Simulation summary

α-PbO2 (space group Pbcn), -0.8% uniaxial strain along [001]; HSE06; calculated minimum vertical band gap: 0.236 eV
Pb3CdSeTe3 (space group Cm), (010) slab, 4.4 Å film; HISS; calculated minimum vertical band gap: 2.498 eV
lanthanum tin selenide LaSnSe (space group P4/nmm), (100) slab, 4.2 Å film; HSE06 (remark: doubtful); calculated minimum vertical band gap: 0.900 eV
lithium strontium silver oxide LiSr2AgO4 (space group P4/mmm); HSE06; calculated minimum vertical band gap: 2.406 eV; harmonic average of the effective mass of holes over crystal directions: 0.987 m_0
Al7P2As3N2 (space group R3m); HSE06; calculated minimum vertical band gap: 0.188 eV
ordered Al2CS0.5Se0.5 (space group I-4); HSE06; calculated minimum vertical band gap: 2.295 eV; harmonic average of the effective mass of holes over crystal directions: 0.449 m_0
Lu2S2Te (space group Immm); PBEsol; calculated minimum vertical band gap: 1.892 eV
Sr3SeTe2 (space group P-3m1); r²SCAN; calculated minimum vertical band gap: 2.829 eV